crystal; symmetry; system; method; remark; result
Ta5Nb4Al; C2/m; -; DFT (r2SCAN); -; "color coordinate L* 81; redness (a*) 2; b* value 9; metric chroma C*ab 9"
Mg2Au2Zn; P4/mbm; -; DFT (r2SCAN); -; "bare conduction-electron plasma energy Ep 7.85 eV; lowest bare plasma energy over all polarisations 7.72 eV; lowest plasmon energy 8.60 eV; negative of the ratio of the real to the imaginary part of the permittivity at 633 nm 2.9; solar-weighted absorptance of an optically thick sample 13 %; visible light transmission (VLT) through a 10 nm film 32 %"
monoclinic Pd7Se2 (001)/cubic MgAl2O4 (110) stack; -; -; r²SCAN+rVV10; -; "d_min (film–substrate) 2.09 Å; interface dipole Δ 0.355 eV"
Ta3Mo2Rh; P4/mmm; -; DFT (r2SCAN); -; bulk modulus B0 244 GPa
LaBiV2O8; I-4m2; -; DFT (r2SCAN); -; "calculated lowest direct bandgap 3.65 eV; calculated Eg^SOC 3.20 eV"
PbTa2O6; Pm; -; DFT (r2SCAN); -; volume 14.0 A^3/atom
ZrTaC2; R-3m; -; DFT (r2SCAN); -; net magnetic moment μ 0.00 μB per atom
Cs3LiU2Te6; C2/m; -; r²SCAN+rVV10; -; "occupied Te 5s band center relative to the Fermi level -10.57 eV; 5p orbital population per Te atom (occupied states) 4.7; occupied Te 5p band center relative to the Fermi level -2.04 eV"
CoCu6Ga8; Pm-3m; -; DFT (r2SCAN); -; "shear modulus 33 GPa; Young's modulus E 90 GPa"
Y3RhPd; P-1; -; DFT (r2SCAN); -; bulk modulus B0 80 GPa
CrNbF6; P-1; for T = 300 K; r²SCAN+U; -; "median phonon mean free path for heat conduction 7.3 nm; median speed of heat-carrying phonons 2.9 km s⁻¹; median phonon scattering time for heat-carrying modes 2.6 ps"
Na4Au2SbAs; Amm2; -; DFT (r2SCAN); -; "electron DOS effective mass 0.45 m0; NC (300 K) 7.5e+18 cm⁻³; splitting between the lowest and second-lowest conduction bands 0.26 eV; hole effective mass 0.32 m0; valence band DOS mass 1.7 m0; effective density of states at the valence band edge at 300 K 5.6e+19 cm⁻³"
Ba2AlF7; C2/c; -; DFT (r2SCAN); -; "shortest Al–F bond length 1.72 Å; shortest Ba–F bond length 2.66 Å"
Li6PO5Br; F-43m; in the Li6PO5Cl lattice; HSE06+BSE; -; "ground-state direct-exciton binding energy 0.838 eV; lowest optically allowed excitonic transition energy 6.282 eV; n(589 nm) with excitonic effects 1.788"
MnInCl6; C2; -; r²SCAN+U+rVV10; -; occupied Cl 3p band center relative to the valence band maximum -2.30 eV
Sc5Pt6In; Immm; -; DFT (r2SCAN); -; "average Bader volume of Sc 9.9 Å^3; average Bader volume of Pt 24.3 Å^3; average Bader volume of In 17.1 Å^3"
SrCu3Zr4O12; Im-3; -; r²SCAN shifted to the HSE06 gap; -; "refractive index in the long-wavelength limit 2.07; electronic dielectric constant 4.30; refractive index at 589 nm 2.12; Abbe's number 29; optical absorption edge at 1 μm⁻¹ (direct transitions only) 3.94 eV; calculated E_onset − Eg 0.24 eV"
PtGeSb; P21/c; -; DFT (r2SCAN); -; "color coordinate L* 78; redness (a*) -1; b* value -4; metric chroma C*ab 4"
ZnNi2O4; P1; -; r²SCAN+U; -; "energy above the hull (EAH) 23 meV/atom; density 5.93 g/cm3"
CaMnO2; P4/mmm; -; r²SCAN+U; -; "in-plane electron effective mass m*ab 0.35 m0; me* along c 0.34 m0"
SrMnS2; P21/c; -; DFT (r2SCAN); "has imaginary modes; without LO-TO splitting"; maximum zone-center phonon frequency (no LO-TO splitting) 385 cm^-1
LiTlBaBr4; P21/m; -; r²SCAN+rVV10; -; "energy above the hull (EAH) 53 meV/atom; cohesive energy 3.54 eV per atom; density 4.96 g/cm3; E_form (SOC) -1.783 eV per atom"
La8AsSe4S3; R-3m; -; r²SCAN+rVV10; -; "ε2^inter(3 eV) 3.3; ε2^inter(5 eV) 6.0"
PbAuCl3; P21/c; -; r²SCAN+rVV10; -; "energy above the hull (EAH) 46 meV/atom; cohesive energy 3.13 eV per atom; density 6.68 g/cm3; E_form (SOC) -0.887 eV per atom"
Rb2WClI2Br3; Fmm2; uniaxial strain ∥ [100]: -0.5%; PET-OMAD-S (machine-learned potential); -; volume 32.9 A^3/atom
SnGeO4; I41md; hydrogen interstitial (H_i); hybrid DFT (HSE06); -; "trap level Et − Ev (0/+1) 3.04 eV; trap depth Ec − Et (0/+1) 0.01 eV"
Sr2Ca3As3 (10-12) surface; P63/mcm; -; r²SCAN+rVV10; -; E_surf 0.67 J m-2
Mo4S4Se3Te; P1; I substituting for S (site 1 of 4), 1 in 8; HSE06+D3(BJ); doubtful: the cell isn't fully relaxed; substitution energy E_sub 1.88 eV
Y3Al4; Cmcm; -; DFT (r2SCAN); -; "reflectivity (450 nm) 45 %; reflectivity (550 nm) 49 %; reflectivity (633 nm) 49 %; reflectivity (650 nm) 49 %"
Na2BeGeTe4; I-4; -; r²SCAN+rVV10 shifted to the HSE06 gap; -; "refractive index in the long-wavelength limit 2.63; electronic dielectric constant 6.94; refractive index at 589 nm 3.07; long-wavelength Δn 0.127; Δn at 589 nm 0.111; optical absorption edge at 1 μm⁻¹ (direct transitions only) 2.31 eV"
Ca3Hf2N4; P-3m1; -; DFT (r2SCAN); -; "ΔR between polarizations at 633 nm 14 points; color coordinate difference a* − b* 21"
Hf3Zr3Al2; R32; -; DFT (r2SCAN); -; "ħω_p 3.40 eV; root-mean-square Fermi velocity 3.25 ×10⁵ m/s; resistivity–mean free path product (ρλ) 16.0 ×10⁻¹⁶ Ω m²; ħω_p,min 3.38 eV; ωp,max 3.44 eV; ρλ along the most favorable axis 15.7 ×10⁻¹⁶ Ω m²"